Calculated properties

compound & symmetry & case & theory & remark & result \\
\hline
hexagonal Y$_{2}$O$_{2}$S & - & oxygen interstitial ($\mathrm{O_{i}}$) & HSE & further charges may be stable & E(2+/0) - E$_{VBM}$ 0.25 eV; E$_{CBM}$ - E(2+/0) 3.89 eV; E(0/2−) - E$_{VBM}$ 1.77 eV; E$_{CBM}$ - E(0/2−) 2.37 eV \\
ZrSnS$_{3}$ & Pnma, no. 62 & zirconium vacancy (VZr) & HSE & - & E(2−/4−) - E$_{VBM}$ 1.06 eV; E$_{CBM}$ - E(2−/4−) 0.47 eV \\
Cu2CdSiTe2Se2 & Fmm2 & Li on Cd's site & r²SCAN+rVV10 with HSE06 band edges & - & E(0/−) - E$_{VBM}$ 0.04 eV; E$_{CBM}$ - E(0/−) 1.14 eV \\
Lu3AlO6 & Cmc21 & interstitial Lu & r²SCAN with HSE06 band edges & - & E(3+/+) - E$_{VBM}$ 3.99 eV; E$_{CBM}$ - E(3+/+) 1.80 eV; E(+/0) - E$_{VBM}$ 5.32 eV; E$_{CBM}$ - E(+/0) 0.47 eV; E(0/2−) - E$_{VBM}$ 5.50 eV; E$_{CBM}$ - E(0/2−) 0.29 eV \\
InBr$_{3}$ & R$\bar{3}$, no. 148 & copper interstitial ($\mathrm{Cu_{i}}$) & r²SCAN+rVV10 with HSE06 band edges & further charges may be stable & E(2+/+) - E$_{VBM}$ 0.90 eV; E$_{CBM}$ - E(2+/+) 2.90 eV \\
HfO2 & Pca21 & Mg on Hf's site next to Si on Hf's site & HSE & - & E(2−/3−) - E$_{VBM}$ 5.14 eV; E$_{CBM}$ - E(2−/3−) 0.94 eV \\
CaAl$_{2}$SiO$_{6}$ & Cc, no. 9 & manganese substituting for aluminum (MnAl), 4a (0.3, 0.4, 0.97) & HSE & further charges may be stable & E(−/2−) - E$_{VBM}$ 6.44 eV; E$_{CBM}$ - E(−/2−) 0.21 eV \\
ordered Hf$_{0.5}$Zr$_{0.5}$O$_{2}$ & Pc, no. 7 & aluminum–magnesium defect pair (AlHf–MgHf), ordered alloy & PBE0 & the host may rearrange around Al_Hf–Mg_Hf(0); the host may rearrange around Al_Hf–Mg_Hf(-1) & E(0/−) - E$_{VBM}$ 1.46 eV \\
MgZrN$_{2}$ & R$\bar{3}$m, no. 166 & hydrogen interstitial ($\mathrm{H_{i}}$) & HSE & - & E(+/0) - E$_{VBM}$ 2.04 eV; E$_{CBM}$ - E(+/0) 0.00 eV \\
BaAl$_{4}$O$_{7}$ & Pnma, no. 62 & carbon substituting for oxygen (CO), Wyckoff position 8d at (0.19, 0.53, 0.15) & HSE & - & E(4+/2+) - E$_{VBM}$ 2.88 eV; E$_{CBM}$ - E(4+/2+) 3.15 eV; E(−/2−) - E$_{VBM}$ 4.12 eV; E$_{CBM}$ - E(−/2−) 1.91 eV \\
InGeSe & R$\bar{3}$m, no. 166 & bromine substituting for selenium (BrSe) & r²SCAN+rVV10 with HSE06 band edges & - & E(+/0) - E$_{VBM}$ 0.74 eV; E$_{CBM}$ - E(+/0) 0.01 eV \\
BaCuScTe$_{2}$Se & Cmcm, no. 63 & nitrogen substituting for selenium (NSe) & r²SCAN+rVV10 with HSE06 band edges & - & E(0/−) - E$_{VBM}$ 0.01 eV; E$_{CBM}$ - E(0/−) 1.00 eV \\
monoclinic AlNbO$_{4}$ & - & aluminum antisite on the niobium site (AlNb) & HSE & - & E(+/−) - E$_{VBM}$ 1.85 eV; E$_{CBM}$ - E(+/−) 3.26 eV; E(−/2−) - E$_{VBM}$ 2.67 eV; E$_{CBM}$ - E(−/2−) 2.44 eV \\
β-HgS & F-43m & O on S's site & HSE & - & E(2+/+) - E$_{VBM}$ 0.38 eV; E$_{CBM}$ - E(2+/+) 0.01 eV; E(+/0) - E$_{VBM}$ 0.39 eV; E$_{CBM}$ - E(+/0) 0.00 eV \\
SiAs$_{4}$Se$_{8}$ & F$\bar{4}$3m, no. 216 & aluminum substituting for silicon (AlSi) & r²SCAN+rVV10 with HSE06 band edges & - & E(0/−) - E$_{VBM}$ 0.01 eV; E$_{CBM}$ - E(0/−) 1.02 eV \\
ordered AlSb$_{0.5}$As$_{0.5}$ & I$\bar{4}$2d, no. 122 & antimony antisite on the aluminum site (SbAl) & DD-RSH-CAM & - & E(2+/+) - E$_{VBM}$ 0.76 eV; E$_{CBM}$ - E(2+/+) 1.15 eV \\
MgHgCd2Se4 & I-42m & Li on Cd's site & HSE & further charges may be stable & E(+/−) - E$_{VBM}$ 0.29 eV; E$_{CBM}$ - E(+/−) 1.32 eV \\
Y$_{4}$Ga$_{2}$O$_{9}$ & P2$_{1}$/c, no. 14 & magnesium substituting for yttrium (MgY), crystallographic site 4e, x/a = 0.27, y/b = 0.1, z/c = 0.8 & HSE & - & E(0/−) - E$_{VBM}$ 0.88 eV; E$_{CBM}$ - E(0/−) 4.45 eV \\
PbTi$_{2}$O$_{6}$ & C2/m, no. 12 & niobium substituting for titanium (NbTi) & DD-RSH-CAM & - & E(+/0) - E$_{VBM}$ 2.83 eV; E$_{CBM}$ - E(+/0) 0.00 eV \\
PrBO3 & Pnma & interstitial Pr & r²SCAN with HSE06 band edges & 4f levels left out & E(0/−) - E$_{VBM}$ 5.17 eV; E$_{CBM}$ - E(0/−) 1.17 eV; E(−/2−) - E$_{VBM}$ 5.29 eV; E$_{CBM}$ - E(−/2−) 1.05 eV; E(2−/3−) - E$_{VBM}$ 5.84 eV; E$_{CBM}$ - E(2−/3−) 0.50 eV \\
B1 SrTe & - & nitrogen substituting for tellurium (NTe) & HSE & - & E(2+/+) - E$_{VBM}$ 0.48 eV; E$_{CBM}$ - E(2+/+) 1.97 eV; E(+/0) - E$_{VBM}$ 0.78 eV; E$_{CBM}$ - E(+/0) 1.66 eV; E(0/−) - E$_{VBM}$ 0.91 eV; E$_{CBM}$ - E(0/−) 1.54 eV \\
Ba$_{2}$CaUO$_{6}$ & C2/m, no. 12 & fluorine substituting for oxygen (FO), 4i site at (0.27, 0, 0.19) & r²SCAN with HSE06 band edges & - & E(+/0) - E$_{VBM}$ 2.72 eV; E$_{CBM}$ - E(+/0) 1.39 eV \\
YMo2SbO9 & C2/c & interstitial H & HSE & - & E(+/0) - E$_{VBM}$ 2.73 eV; E$_{CBM}$ - E(+/0) 1.50 eV; E(0/−) - E$_{VBM}$ 3.52 eV; E$_{CBM}$ - E(0/−) 0.70 eV \\
CaZn$_{2}$Sb$_{2}$ & P$\bar{3}$m1, no. 164 & hydrogen interstitial ($\mathrm{H_{i}}$) & HSE & - & E(+/−) - E$_{VBM}$ 0.16 eV; E$_{CBM}$ - E(+/−) 0.34 eV \\